Compound  Symmetry  System  Theory  Remark  Result
olivine-type Ca2Se4Si  -  Li_Ca center, 4c site (0.23, 0.25, 0.48), most favorable growth conditions for this defect  r²SCAN+rVV10 with HSE06 band edges  further charges may be stable  defect formation enthalpy with the Fermi energy at midgap -0.08 eV
NbS2  Cm, No. 8  -  r²SCAN+D3(BJ)  -  electronic DOS in a window of about ±0.4 eV centered on the Fermi energy 0.697 states/eV per atom; arithmetic mean of the Voigt and Reuss shear moduli 28.99 GPa; polycrystalline Young's modulus (Hill) 73.59 GPa; Voigt-Reuss-Hill Poisson ratio ν_VRH 0.269